DFT results

orthorhombic Zn4Mg4Ca3 [Immm] | DFT-r2SCAN | unit cell volume (Z = 2): 520.3 Å³